Computed values

Crystal  Symmetry  Theory  Result
RbNpVO$_{6}$  C2  r2SCAN+U  conventional cell volume (Z = 2) 338.2 Å³; volume per atom 18.79 Å³
TlGeBrF$_{2}$  P2$_{1}$/m  r2SCAN+rVV10  unit cell volume 234.2 Å³; number of formula units Z 2; volume per atom 23.42 Å³
N4H9I3  R3m  r2SCAN+D4  cell volume (hexagonal axes) 764.2 Å³; number of formula units Z 3
HfSnO$_{4}$  P2$_{1}$/m  SevenNet-0+D3(BJ) (machine-learned potential)  cell volume V (12 atoms) 140.5 Å³
fluorite HfO$_{2}$  -  MS2  cell volume V (Z = 4) 128.6 Å³
Au$_{2}$AgIn  Pmm2  PET-OMat-S (machine-learned potential)  unit cell volume (Z = 1) 76.56 Å³; volume per atom 19.14 Å³
MnAl$_{2}$TiO$_{6}$  R3  PET-OMat-S (machine-learned potential)  unit cell volume (hexagonal axes, 30 atoms) 297.7 Å³
MgGaAlSeS$_{2}$Te  P1  r2SCAN+SOC  volume of the conventional unit cell (Z = 1) 179.1 Å³; volume per atom 25.58 Å³